Computed values

Cs2EuCl4 (I4/mmm); r²SCAN with spin–orbit coupling; orbital moments (spins along a, Eu): -0.010 μB
Mg3Ta2Al18 (Fd-3m); r2SCAN; states at Fermi level with spin-orbit coupling: 0.33 per eV per atom; cohesive energy with spin-orbit coupling: 3.82 eV/atom
DyIrIn (P-62m), (11-21) surface, ending in IrIn over Dy; r2SCAN; work function: 4.0 eV
LiH4WNS4 (I-4); MACE-MPA-0+D3(BJ) (machine-learned potential); energy of formation: -0.7 eV/atom
RbHgNpTe3 (Cmcm); r²SCAN+rVV10; field gradient Vzz (Rb): 0.39 ×10²¹ V/m²; field gradient's asymmetry (Rb): 0.78; quadrupole coupling size (Rb): 1.26 MHz; highest NQR line (Rb): 0.693 MHz
Co2Pd3Ni (C2/m); optB88-vdW; density of states within about 0.2 eV of the Fermi level: 1.151 states/eV per atom; spin polarisation near the Fermi level: -72.49 %; largest spin moment on one atom: 1.865 μB
trigonal CdPb3Zn4Se8 (P3m1); r²SCAN+rVV10 (remark: doubtful: the gap is so narrow that the bands may be inverted); hole mass (harmonic mean over directions): 0.452 m_e
rhombohedral ordered Ba0.8Sr0.2Te (R-3m); SevenNet-0 (machine-learned potential); volume: 43 Å³/atom
orthorhombic CaMnOSe (Cmc2_1); r2SCAN; spontaneous polarisation: 21.6 μC/cm²; switching barrier upper bound: 49.1 meV/atom; polar well depth upper bound: 49.1 meV/atom; ideal switching field upper bound: 35.6 MV/cm; non-polar reference's energy above the crystal: 49.1 meV/atom
rhombohedral Rb4MnBr6 (R-3c); r²SCAN+U+rVV10 shifted to the HSE06 gap; refractive index at long wavelengths: 1.70; electronic permittivity: 2.91; refractive index at 589 nm: 1.73; birefringence at long wavelengths: 0.007; birefringence at 589 nm: 0.007; Abbe number: 34
YSnVS5 (Pbam); r²SCAN+rVV10; net moment: 0.0 μB/atom
monoclinic LuY9Co8Al6 (Pm); r2SCAN; largest atomic moment: 1.44 μB; size of the spin polarisation at Fermi level: 1 %; lead of parallel spins over the best other order: -59 meV per magnetic atom